First-principles data

AgGaSeS (space group Cc) by HSE06 hybrid DFT -> unit cell volume 373.9 Å³, number of formula units Z 4